DFT results

GaAs0.125P0.5625Sb0.3125/Ge on GaAs(110) | HSE06 + spin-orbit coupling | valence band offset Ev(GaAs0.125P0.5625Sb0.3125) − Ev(Ge): -0.392 eV | calculated Eg(GaAs0.125P0.5625Sb0.3125): 1.433 eV | calculated Eg(Ge): 0.711 eV
β-Al1.25Ga0.75O3/β-Al1.5Ga0.5O3 interface on β-Al1.5Ga0.5O3(−201) | a dielectric-dependent hybrid + spin-orbit coupling (remark: this method failed a lab check: barrier for holes) | valence band offset Ev(β-Al1.25Ga0.75O3) − Ev(β-Al1.5Ga0.5O3): 0.104 eV